Computed values

Task: estimate the GGA-PBEsol result for monoclinic HfTiNb2N4 (space group P2/m, monoclinic).
Answer: volume of the unit cell 83.44 Å³, number of atoms in the cell 8 and volume per atom 10.43 Å³

Task: estimate the GGA-PBEsol result for tetragonal CdZnGe2As4 (space group I-4, tetragonal).
Answer: volume of the unit cell 379.6 Å³ and number of formula units Z 2

Task: estimate the r²SCAN+U result for Ba3WO6 (space group I4/m).
Answer: volume of the unit cell 1664 Å³, number of formula units Z 10 and volume per atom 16.64 Å³

Task: estimate the MACE-MPA-0 (machine-learned potential) result for Cu3Cd (space group Pmmm) (remark: doubtful).
Answer: volume of the unit cell 56.96 Å³ and number of atoms in the cell 4

Task: estimate the MS0 result for tetragonal In2PBi (space group I-42d, tetragonal).
Answer: volume of the unit cell 500.3 Å³ and number of atoms in the cell 16

Q: What does rev-vdW-DF2 give for GeTe3 (space group P3m1)?
A: The volume of the unit cell (12 atoms) is 360.0 Å³.

Q: What does PET-MAD-S 1.6 (machine-learned potential) give for tetragonal Ba2HfNbO6 (space group P4/mmm, tetragonal)?
A: The volume of the unit cell is 141.9 Å³ and the number of atoms in the cell is 10.

Task: estimate the r²SCAN+rVV10 result for NaGaS2 (space group I-42d).
Answer: volume of the unit cell (16 atoms) 356.3 Å³

Q: What does PBE+U give for monoclinic Fe4F13 (space group Cm, monoclinic)?
A: The volume of the unit cell is 471.2 Å³, the number of atoms in the cell is 34 and the volume per atom is 13.86 Å³.

Q: What does GGA-PBEsol give for orthorhombic HfZrCuNiSn4 (space group Pmm2, orthorhombic)?
A: The volume of the unit cell is 153.3 Å³ and the number of formula units Z is 1.

Q: What does r²SCAN give for monoclinic Rb6TaNbSe6Te2 (space group Cm, monoclinic)?
A: The volume of the unit cell is 1229 Å³, the number of atoms in the cell is 32 and the volume per atom is 38.39 Å³.

Task: estimate the r²SCAN result for tetragonal Mn9Cu2Al5 (space group P4mm, tetragonal).
Answer: volume of the unit cell (16 atoms) 213.1 Å³ and volume per atom 13.32 Å³

Task: estimate the GGA-PBE result for hexagonal Y3Mg3MnGe2 (space group P-62m, hexagonal).
Answer: volume of the unit cell (9 atoms) 199.7 Å³

Q: What does r²SCAN give for Mn10FeNiCo8 (space group I4/mmm) (remark: doubtful)?
A: The volume of the unit cell (40 atoms) is 464.9 Å³.

Task: estimate the r²SCAN+rVV10 result for orthorhombic Ba(OH)2·H2O (space group Pmc21, orthorhombic).
Answer: volume of the unit cell 158.9 Å³ and number of atoms in the cell 16

Task: estimate the r²SCAN result for monoclinic SnGeSb2SeTe4 (space group Cm, monoclinic).
Answer: volume of the unit cell 582.5 Å³ and number of atoms in the cell 18

Q: What does r²SCAN give for tetragonal Hf2Zr3Zn (space group P4/mmm, tetragonal)?
A: The volume of the unit cell (6 atoms) is 129.2 Å³ and the volume per atom is 21.53 Å³.

Task: estimate the r²SCAN result for Sr7SnTa32O88 (space group P312).
Answer: volume of the unit cell 1678 Å³ and number of formula units Z 1

Task: estimate the r²SCAN result for La2Rh3Si (space group R-3m).
Answer: volume of the unit cell (hexagonal axes, 18 atoms) 333.5 Å³

Q: What does r²SCAN give for hexagonal BaAgP (space group P63/mmc, hexagonal)?
A: The volume of the unit cell is 157.0 Å³ and the number of formula units Z is 2.

Q: What does r²SCAN+rVV10 give for monoclinic Ni2RhIr2 (space group Cm, monoclinic)?
A: The volume of the unit cell (Z = 2) is 125.6 Å³.

Task: estimate the PET-OMat-S (machine-learned potential) result for trigonal TiTaNbC3 (space group P3m1, trigonal).
Answer: volume of the unit cell 65.85 Å³ and number of formula units Z 1

Q: What does r²SCAN give for orthorhombic Ta3P4 (space group Immm, orthorhombic)?
A: The volume of the unit cell is 216.8 Å³ and the number of atoms in the cell is 14.

Task: estimate the GGA-PBEsol result for tetragonal Li2CuPS4 (space group I-4, tetragonal).
Answer: volume of the unit cell 291.9 Å³ and number of atoms in the cell 16

Task: estimate the r²SCAN result for rhombohedral strontium stannate (SrSnO3) (space group R-3c, rhombohedral).
Answer: volume of the unit cell (hexagonal axes) 398.0 Å³, number of formula units Z 6 and volume per atom 13.27 Å³

Q: What does r²SCAN give for triclinic Ti4Ta2WMo2 (space group P-1, triclinic)?
A: The volume of the unit cell (9 atoms) is 149.2 Å³.

Task: estimate the r²SCAN result for tetragonal KNa2MnH5 (space group I4/mcm, tetragonal).
Answer: volume of the unit cell 521.6 Å³ and number of formula units Z 4

Task: estimate the PET-OMATPES (a learned potential that was trained on r²SCAN), at its own relaxed structure and not DFT's result for Cu2MnAl Heusler alloy.
Answer: volume of the unit cell 206.1 Å³ and number of atoms in the cell 16

Q: What does vdW-DF2 give for tetragonal Zr2PtCo3Si4 (space group P-4m2, tetragonal)?
A: The volume of the unit cell (10 atoms) is 150.4 Å³.

Task: estimate the HISS result for orthorhombic TiW2RuN2 (space group Imm2, orthorhombic).
Answer: volume of the unit cell 138.3 Å³ and number of atoms in the cell 12

Task: estimate the r²SCAN result for Sr4SbAsO (space group I4mm).
Answer: volume of the unit cell 410.6 Å³ and number of formula units Z 2

Q: What does HSE06 give for CuTi2As3 (space group P-4m2)?
A: The volume of the unit cell is 95.66 Å³, the number of atoms in the cell is 6 and the volume per atom is 15.94 Å³.